Computed values

At the r²SCAN level, triclinic Gd2Co2B3C (P1) shows a unit cell volume of 106.5 Å³ and a number of formula units Z of 1. According to GFN1-xTB (tight binding), Ti8Ge (I4/mmm) has a volume of the conventional unit cell of 310.4 Å³ and a number of formula units Z of 2. At the PET-OMat-S (machine-learned potential) level, hexagonal barium silicide (P6/mmm) shows a cell volume V of 76.09 Å³ and a number of atoms in the cell of 3. According to optB88-vdW, CClF3 (Cmc21) has a cell volume V (20 atoms) of 290.7 Å³. At the EAM (force field) level, L10 AuAg shows a conventional cell volume (Z = 1) of 33.50 Å³. According to BEEF-vdW, KH (Fm-3m) has a unit cell volume (Z = 4) of 190.7 Å³. According to HSE06+D3, SrTe3O8 (P42/m) has a volume of the unit cell (24 atoms) of 307.9 Å³. At the r²SCAN level, vysotskite (PdS) (P42/m) shows a cell volume of 278.1 Å³, a number of atoms in the cell of 16 and a volume per atom of 17.38 Å³.